DFT results

PET-MAD-S 1.6 (machine-learned potential) predicts that the Ta-Al compound TaAl (#166) has a volume of the conventional unit cell (hexagonal axes, 6 atoms) of 102.0 Å³.
PBE predicts that the Eu-Pd-Cd compound EuPdCd (#62) has a unit cell volume (12 atoms) of 286.3 Å³.